Computed values

At the r2SCAN with spin–orbit coupling level, CoNi2 [C2/m] shows a μ_orb of Co (spins ∥ b) of 0.071 μB. According to r2SCAN with spin–orbit coupling, Heusler TiMnCo2 [Fm-3m] has an orbital moment μL of Ti for spins parallel to the a axis of -0.012 μB, an orbital moment μL of Mn for spins parallel to the a axis of 0.009 μB and an orbital moment μL of Co for spins parallel to the a axis of 0.040 μB. According to r2SCAN with spin–orbit coupling, LaCo2BC [Cmcm] has a μ_orb of Co (spins ∥ b) of 0.041 μB and an orbital moment μL of Co for spins parallel to the a axis of 0.036 μB. According to r2SCAN with spin–orbit coupling, Mn2RuIr9 [P4/mmm] has a m_orb(Mn) for M ∥ c of 0.070 μB and an orbital moment μL of Mn for spins parallel to the a axis of 0.081 μB. At the r2SCAN with spin–orbit coupling level, CrCoRuGa [F-43m] shows an orbital magnetic moment of cobalt with spins along [1 −1 1] of 0.040 μB. According to r2SCAN with spin–orbit coupling, Cr2Pt9Sb [P4/mmm] has a m_orb(Cr) for M ∥ c of 0.122 μB and an orbital moment μL of Cr for spins parallel to the a axis of 0.127 μB. At the r2SCAN with spin–orbit coupling level, CsCuCl3 [P6122] shows a m_orb(Cu) for M ∥ c of 0.037 μB and an orbital moment μL of Cu for spins parallel to the a axis of 0.043 μB. At the r2SCAN with spin–orbit coupling level, MnCrNbO6 [P42nm] shows a m_orb(Cr) for M ∥ c of -0.027 μB and an orbital moment μL of Cr for spins parallel to the a axis of -0.025 μB. At the r2SCAN with spin–orbit coupling level, CaLa3Fe [Pm-3m] shows an orbital moment μL of Fe for spins parallel to the a axis of 0.032 μB. According to r2SCAN with spin–orbit coupling, CoNiB [Fmmm] has a μ_orb of Ni (spins ∥ b) of 0.008 μB and a m_orb(Ni) for M ∥ c of 0.005 μB. According to r2SCAN with spin–orbit coupling, Lu6Mn23 [Fm-3m] has an orbital moment μL of Lu for spins parallel to the a axis of -0.006 μB. According to r2SCAN with spin–orbit coupling, Ni2RhB [Cmcm] has a m_orb(Ni) for M ∥ c of 0.013 μB. At the r2SCAN with spin–orbit coupling level, Fe5Cu [Cmmm] shows an orbital moment μL of Cu for spins parallel to the a axis of 0.015 μB. According to r2SCAN with spin–orbit coupling, CuNiS2 [P-4m2] has a m_orb(Ni) for M ∥ c of 0.075 μB and an orbital moment μL of Ni for spins parallel to the a axis of 0.067 μB. According to r2SCAN with spin–orbit coupling, V3CrCo12 [P4/mmm] has an orbital moment μL of Cr for spins parallel to the a axis of -0.004 μB. According to r2SCAN with spin–orbit coupling, CaFeIrSi2 [I-4m2] has a μ_orb of Fe (spins ∥ b) of 0.094 μB.